Calculated properties

crystal  space group  system  theory  remark  result  expt.
La4SbTe3  I4/mmm  -  r2SCAN+rVV10  -  energy above hull 2 meV/atom; cohesive energy 5.19 eV/atom; states at Fermi level 0.55 per eV per atom; unenhanced Sommerfeld coefficient 10.40 mJ/(mol K²); density 6.47 g/cm³; formation energy with spin-orbit coupling -1.782 eV/atom  -
NbAu4  No. 12  -  PBEsol+DMFT  -  electronic heat capacity coefficient γ 15.245 mJ/(mol K²)  -
CuAg6  No. 12  -  DFT (r2SCAN)  -  energy above hull 49 meV/atom; cohesive energy 2.97 eV/atom; states at Fermi level 0.27 per eV per atom; unenhanced Sommerfeld coefficient 4.41 mJ/(mol K²); density 10.23 g/cm³  -
PuCu2  No. 74  -  DFT (r2SCAN)  -  energy above hull 6 meV/atom; cohesive energy 3.77 eV/atom; states at Fermi level 0.72 per eV per atom; unenhanced Sommerfeld coefficient 5.10 mJ/(mol K²); density 11.56 g/cm³; formation energy with spin-orbit coupling -0.097 eV/atom  -
Nb2WS4Te2  No. 156  -  PBEsol+DMFT  -  electronic heat capacity coefficient γ 20.205 mJ/(mol K²)  -
Ca4Pd2Ag3  No. 164  -  DFT (r2SCAN)  -  energy above hull 56 meV/atom; cohesive energy 3.21 eV/atom; states at Fermi level 0.40 per eV per atom; unenhanced Sommerfeld coefficient 8.46 mJ/(mol K²); density 5.63 g/cm³  -
SrAu3Ga4  No. 123  -  r2SCAN, harmonic  -  ratio of the lowest phonon gap's upper edge to its lower (1 if there is no gap) by r2SCAN 1; zero-point energy by r2SCAN 20.2 meV per atom; vibrational entropy at 298 K by r2SCAN 356.8 J/(mol K)  -
Y9In3N2  P-3m1  -  DFT (r2SCAN)  -  volume at 300 K 24.64 Å³/atom; density at 300 K 5.65 g/cm³; static bulk modulus 71 GPa; bulk modulus at 0 K 70 GPa; bulk modulus at 300 K 69 GPa; heat capacity at constant pressure at 300 K 342 J/(mol K)  -
LaCu2Ag2  No. 139  -  DFT (r2SCAN)  -  energy above hull 70 meV/atom; cohesive energy 3.62 eV/atom; states at Fermi level 0.44 per eV per atom; unenhanced Sommerfeld coefficient 5.15 mJ/(mol K²); density 8.28 g/cm³  -
TeSe2  No. 5  -  r2SCAN+rVV10  -  vibrational entropy (50 K) 24.6 J/(mol K); vibrational entropy (100 K) 57.6 J/(mol K); vibrational entropy (200 K) 102.9 J/(mol K); vibrational entropy (298 K) 131.4 J/(mol K); vibrational entropy (600 K) 182.7 J/(mol K); vibrational entropy (1000 K) 220.8 J/(mol K)  -
Sr3Ag3Au8  Immm  -  DFT (r2SCAN)  -  energy above hull 21 meV/atom; cohesive energy 3.47 eV/atom; states at Fermi level 0.27 per eV per atom; unenhanced Sommerfeld coefficient 9.0 mJ/(mol K²); density 11.45 g/cm³; formation energy with spin-orbit coupling -0.511 eV/atom  -
Hf2VS4Se2  C2/m  sheet, 2 layers  PBEsol+DMFT  -  electronic heat capacity coefficient γ 41.148 mJ/(mol K²)  -
NiAlSn  F-43m  -  DFT (r2SCAN)  -  energy above hull 103 meV/atom; cohesive energy 4.18 eV/atom; states at Fermi level 0.32 per eV per atom; unenhanced Sommerfeld coefficient 2.28 mJ/(mol K²); density 6.63 g/cm³; formation energy with spin-orbit coupling -0.347 eV/atom  -
LaPdAu3  No. 11  -  DFT (r2SCAN)  -  energy above hull 99 meV/atom; cohesive energy 4.29 eV/atom; states at Fermi level 0.36 per eV per atom; unenhanced Sommerfeld coefficient 4.20 mJ/(mol K²); density 13.37 g/cm³; formation energy with spin-orbit coupling -0.629 eV/atom  -
BaMgAg2Zn2  P-3m1  -  DFT (r2SCAN)  -  energy above hull 34 meV/atom; cohesive energy 2.29 eV/atom; states at Fermi level 0.50 per eV per atom; unenhanced Sommerfeld coefficient 7.08 mJ/(mol K²); density 6.05 g/cm³  -
LaFeCN  No. 129  (100) surface, d_slab = 5.4 Å  PBEsol+DMFT  -  electronic heat capacity coefficient γ 25.780 mJ/(mol K²)  -
CuInS2  No. 160  -  PET-OMAD-S (machine-learned potential)  -  lowest optical phonon at the zone centre (negative if imaginary) 38.18 cm⁻¹; mean linear thermal expansion coefficient at 300 K 8.319 10⁻⁶/K; thermal expansion coefficient across the c axis at 300 K 5.967 10⁻⁶/K; thermal expansion coefficient along the c axis at 300 K 13.02 10⁻⁶/K; mean Grüneisen parameter at 300 K 0.900; heat capacity at constant pressure at 300 K 92.64 J/(mol K)  -
In2GaAlSb4  No. 115  -  PET-OMAD-S (machine-learned potential)  -  lowest optical phonon at the zone centre (negative if imaginary) 41.14 cm⁻¹; mean linear thermal expansion coefficient at 300 K 0.903 10⁻⁶/K; mean Grüneisen parameter at 300 K 0.097; heat capacity at constant pressure at 300 K 190.32 J/(mol K); entropy at 298.15 K 322.56 J/(mol K)  -
V12P7  P-6  -  DFT (r2SCAN)  -  energy above hull 0.0 meV/atom; cohesive energy 5.11 eV/atom; states at Fermi level 0.49 per eV per atom; unenhanced Sommerfeld coefficient 21.8 mJ/(mol K²); density 5.75 g/cm³  V12P7 (anti-Th7S12 type, P63/m): density = 5.6 g/cm³ (X-ray diffraction)
Pd5SnAs2  No. 71  in the unit cell of Ni5SnAs2  PBEsol+DMFT  -  electronic heat capacity coefficient γ 5.968 mJ/(mol K²)  -
alpha-Ti3AlC2  -  -  r2SCAN with the coupling to phonons  -  Sommerfeld coefficient γ in r2SCAN, with any correction for spin-orbit coupling 5.14 mJ/(mol K²)  Sommerfeld coefficient = 4.5 mJ/(mol K²) (MAX phase, low-temperature heat capacity)
V3S4  No. 176  -  PBEsol+DMFT  -  electronic heat capacity coefficient γ 19.572 mJ/(mol K²)  -
La8Ir3Pt2  No. 2  -  DFT (r2SCAN)  -  energy above hull 45 meV/atom; cohesive energy 5.76 eV/atom; states at Fermi level 0.76 per eV per atom; unenhanced Sommerfeld coefficient 23.3 mJ/(mol K²); density 8.65 g/cm³; formation energy with spin-orbit coupling -0.793 eV/atom  -
melt-quenched amorphous Se67S24Ge9  -  -  r2SCAN+rVV10  a learned potential made the glass  vibrational entropy at 300 K 4.88 k_B per atom; zero-point energy 30.0 meV/atom  -